Computed values

DFT (r2SCAN) predicts that Y6BiS3 (space group P21/m) has a cell volume V of 515.0 Å³, a number of formula units Z of 2 and a volume per atom of 25.75 Å³.
PET-OMat-S (machine-learned potential) predicts that HfZrIn (space group P4/nmm) has a cell volume V (Z = 2) of 140.5 Å³.
r2SCAN+rVV10 gives RbTlMgCl4 (space group P21/m) a cell volume V (14 atoms) of 413.1 Å³.
PET-MAD-S 1.6 (machine-learned potential) gives Cd4Zn2Se5Te (space group P3m1) a cell volume V (12 atoms) of 332.9 Å³ and a volume per atom of 27.74 Å³.
DFT-PBEsol predicts that HfZrCr3Mo (space group R3m) has a cell volume V (hexagonal axes) of 275.2 Å³, a number of atoms in the cell of 18 and a volume per atom of 15.29 Å³.
MACE-MPA-0 (machine-learned potential) gives W2RhC (space group P63/mmc) a cell volume V (8 atoms) of 101.5 Å³.
CHGNet 0.3.0 (machine-learned potential) predicts that MgGe2TeO6 (space group Fm-3m) has a cell volume V (Z = 4) of 478.4 Å³ and a volume per atom of 11.96 Å³.
DFT (r2SCAN) gives KScTi2O6 (space group C2/c) a cell volume V (Z = 4) of 632.8 Å³.
hybrid DFT (HSE06) predicts that monoclinic GaAlO3 (space group C2/m) has a cell volume V (Z = 4) of 196.8 Å³.
DFT (LDA) gives WRu2 (space group P-3m1) a cell volume V of 42.53 Å³ and a number of atoms in the cell of 3.
DFT (r2SCAN) predicts that Al2NP (space group P3m1) has a cell volume V (Z = 1) of 59.75 Å³ and a volume per atom of 14.94 Å³.
SOGGA gives Ag12CuIn3 (space group P4/mmm) a cell volume V (16 atoms) of 270.2 Å³ and a volume per atom of 16.89 Å³.
DFT-PBEsol predicts that MoZn3 (space group Pm-3m) has a cell volume V (Z = 1) of 55.04 Å³ and a volume per atom of 13.76 Å³.
DFT (r2SCAN) predicts that Ca5Nb4O15 (space group P-3c1) has a cell volume V (Z = 2) of 604.8 Å³.
TM predicts that CaBr2 (space group Fm-3m) has a cell volume V (Z = 4) of 354.8 Å³.
DFT (r2SCAN) gives La5Ag2Si2 (space group Cmce) a cell volume V of 1036 Å³ and a number of formula units Z of 4.
PET-OMat-S (machine-learned potential) gives CoNi2Ge3 (space group P4/mmm) a cell volume V of 77.67 Å³ and a number of atoms in the cell of 6.
rev-vdW-DF2 gives S (space group Cmcm) a cell volume V (8 atoms) of 190.8 Å³.
SevenNet-l3i5 (machine-learned potential) gives Mn2As (space group P4/nmm) a cell volume V of 82.72 Å³ and a number of formula units Z of 2.
r2SCAN+rVV10 gives Ba2HfS4 (space group I4/mmm) a cell volume V of 381.6 Å³ and a number of formula units Z of 2.
MACE-MPA-0 (machine-learned potential) predicts that Na2Sn2O5 (space group C2/m) has a cell volume V (Z = 2) of 303.6 Å³.
hybrid DFT (HSE06) gives Cd6Zn2Se5Te3 (space group P3m1) a cell volume V of 476.5 Å³, a number of formula units Z of 1 and a volume per atom of 29.78 Å³.
DFT (LDA) gives Zn4SSePo2 (space group I-42m) a cell volume V of 408.0 Å³, a number of formula units Z of 2 and a volume per atom of 25.50 Å³.
HSEsol predicts that stannite Cu2ZnSiTe4 (space group I-42m) has a cell volume V (16 atoms) of 415.0 Å³.
DFT-PBE gives YNbO4 (space group P-4m2) a cell volume V (6 atoms) of 70.38 Å³ and a volume per atom of 11.73 Å³.
MACE-MPA-0 (machine-learned potential) gives AgCoSe2 (space group I-42d) a cell volume V (Z = 4) of 364.8 Å³ and a volume per atom of 22.80 Å³.
DFT (r2SCAN) gives Mn2FeRh4Sb (space group Pmmn) a cell volume V of 234.2 Å³ and a number of formula units Z of 2.
r2SCAN+rVV10 gives Sc2Rh4ZnSn (space group R-3m) a cell volume V (hexagonal axes) of 369.0 Å³ and a number of atoms in the cell of 24.
MACE-MPA-0 (machine-learned potential) predicts that Ba2SeH2 (space group P-3m1) has a cell volume V (5 atoms) of 138.4 Å³.
DFT (r2SCAN) predicts that half-Heusler LiAlSn has a cell volume V (12 atoms) of 262.4 Å³.
DFT (r2SCAN) predicts that L12 LuAl3 has a cell volume V (Z = 1) of 71.96 Å³.
DFT (r2SCAN) gives MgNiZnSn (space group F-43m) a cell volume V (Z = 4) of 257.6 Å³.